When Pt2Cu3Au3 [P2/m] (P2/m order with 67% unlike pairs) is calculated with optB88-vdW, the volume is 15.2 Å³/atom.

When ZnMnCr4Te8 [F-43m] is calculated with r2SCAN+rVV10, the average on-site force constant of Zn is 74 N/m, the average on-site force constant of Mn is 99 N/m, the average on-site force constant of Cr is 142 N/m and the average on-site force constant of Te is 114 N/m.

We ran PET-OMat on BaThCuZnSi2 [P3m1] (temperature: 1200) and found that its maximum minus minimum axial CTE (300–1200 K, uMLIP MD) is 2.4 ×10⁻⁶ K⁻¹.

When LiLa$_{2}$WO$_{6}$ [P2$_{1}$/c, no. 14] is calculated with r2SCAN+U, the average Bader volume of Li is 3.0 Å^3, the average Bader volume of La is 17.7 Å^3, the average Bader volume of W is 9.2 Å^3 and the average Bader volume of O is 13.2 Å^3.

We ran r2SCAN+rVV10 on ZnTiF$_{6}$·6H$_{2}$O [R-3, no. 148] and found that its E_above_hull is 0.0 meV atom⁻¹, its E$_{coh}$ is 3.97 eV/atom and its calculated density is 2.23 g/cm³.

We ran r2SCAN meta-GGA on Zr$_{2}$MnPd [P4/mmm, no. 123] and found that its modulus of rigidity is 42.7 GPa, its Young's modulus E is 113 GPa, its Poisson's coefficient ν is 0.33, its calculated density is 7.66 g/cm³, its bulk modulus of elasticity is 108 GPa and its elastic anisotropy index Aᵁ is 1.3.

We ran r2SCAN meta-GGA on Sr$_{2}$NiAs$_{3}$ [Fmmm, no. 69] and found that its Fermi-level DOS projected onto Sr 4d orbitals (per eV per Sr atom) is 0.24, its Fermi-level DOS projected onto Ni 3d orbitals (per eV per Ni atom) is 0.70, its Fermi-level DOS projected onto As 4s orbitals (per eV per As atom) is 0.031 and its Fermi-level DOS projected onto As 4p orbitals (per eV per As atom) is 0.45.

We ran r2SCAN meta-GGA on SrScRuO6 [P312] and found that its average Bader charge of Sr is 1.70 e, its average Bader charge of Sc is 2.09 e, its average Bader charge of Ru is 2.40 e and its average Bader charge of O is -1.03 e.

When electrons in Y3Cu3Sb4 [I-43d] is calculated with r2SCAN+SOC (remark: The undoped crystal's own electrons and holes change the coefficient by 10 μV/K or more up to 10¹⁹ per cm³ at 600 K and up to 10¹⁹ at 900 K, and the second set's often at heavier doping and lower temperature too. Those values hang on the gap, and on giving electrons and holes the same relaxation time. r2SCAN usually makes a gap too narrow. HSE06 gives these bands a gap of 0.51 eV), the thermoelectric power (TEP) at 300 K with doping of 1e+18 per cubic centimetre is -385 μV/K, the thermoelectric power (TEP) at 300 K with doping of 1e+19 per cubic centimetre is -198 μV/K, the thermoelectric power (TEP) at 300 K with doping of 1e+20 per cubic centimetre is -64 μV/K and the thermoelectric power (TEP) at 300 K with doping of 1e+21 per cubic centimetre is -31 μV/K.

When WSe$_{2}$ (tungsten(IV) selenide) [P6$_{3}$mc, no. 186] is calculated with HSE06+SOC, the thermoelectric power of the undoped crystal at 900 K with density-of-states scattering is 341 μV/K.

When a HgCdO$_{2}$(100)/Ca$_{3}$PN(100) junction, coincidence cell 3 is calculated with r2SCAN+rVV10, the ideal work of separation is 1.79 J/m2, the minimum interfacial distance is 1.68 Å and the interfacial dipole is 1.32 eV.

When a substitutional Te atom paired with a C interstitial defect in Si (elemental silicon) is calculated with HSE06 hybrid DFT (remark: shallow levels aren't counted), the most positive stable charge state is 2 e.

When La$_{2}$Pd$_{6}$Si$_{3}$ [P-62m, no. 189] is calculated with r2SCAN meta-GGA, the wavelength of the reflectance dip is 580 nm and the reflectance at the dip minimum is 51 %.

We ran DFT-LDA on La$_{2}$Ni$_{3}$Ge [P-6m2, no. 187] and found that its volume is 18.9 Å³/atom.

We ran GGA-PBEsol on In$_{5}$PAs$_{3}$Sb [Imm2, no. 44] and found that its lowest optical-branch frequency at the BZ center (negative for an imaginary mode) is 34.94 cm^-1.

When Ge$_{5}$Te$_{32}$Se$_{63}$ glass (at.%) is calculated with r2SCAN+rVV10 (remark: a learned potential made the glass), the mass density (ρ) is 4.81 g/cm³.

When LaAuSe [P4/nmm, no. 129] is calculated with PET-MAD-S 1.6 (machine-learned potential), the volume is 28.2 Å³/atom.

We ran HSE06 hybrid DFT on AgCdInSe$_{3}$ [I-42d, no. 122] and found that its calculated energy gap is 1.05 eV.

When a Si-on-Al substitution (site 2 of 4) in Hf$_{3}$NbAl$_{8}$ [Cm, no. 8] (1-in-24 replacement) is calculated with PBEsol+DMFT, the maximum dynamically screened moment of a d shell in the paramagnetic state is 0.126 Bohr magnetons and the maximum short-time (τ = 0) d-shell moment is 1.746 Bohr magnetons.

When Ca$_{2}$AuSb [Fm-3m, no. 225] is calculated with optB86b-vdW, the volume is 25.8 Å³/atom.

When a H interstitial defect in Au$_{2}$O$_{3}$ (gold sesquioxide) [Fdd2, no. 43] is calculated with HSE06 hybrid DFT (remark: further charges may be stable), the donor level (+/0) above E$_{v}$ is 1.77 eV and the donor level (+/0) below E$_{c}$ is 0.74 eV.

When CsAcF$_{4}$ [P4/mmm, no. 123] is calculated with r2SCAN meta-GGA, the lowest optical-branch frequency at the BZ center (negative for an imaginary mode) is 63.29 cm^-1, the ⟨ε$_{∞}$⟩ is 2.268, the orientationally averaged refractive index in the long-wavelength limit is 1.506 and the n$_{e}$ − n$_{o}$ is -0.011.

When Cs$_{3}$TiCl$_{6}$ (cesium hexachlorotitanate(III)) [C2/c, no. 15] is calculated with r2SCAN+U+rVV10, the bandgap pressure coefficient α$_{P}$ is -8.4 meV/GPa, the calculated bandgap volume deformation potential α$_{V}$ is 0.16 eV, the calculated rate of change of the minimum vertical gap with the natural logarithm of volume is 0.15 eV, the volume dependence of the magnetic moment, ∂ln m/∂ln V is 0.06 and the bulk modulus of elasticity is 19.3 GPa.

We ran r2SCAN meta-GGA on PtZn$_{2}$Al [F-43m, no. 216] and found that its calculated density is 10.30 g/cm³, its signed distance to the hull of all other phases (positive above) is 189 meV atom⁻¹, its E$_{coh}$ is 3.48 eV/atom and its total density of states (TDOS) at E$_{F}$ is 0.20 per eV per atom.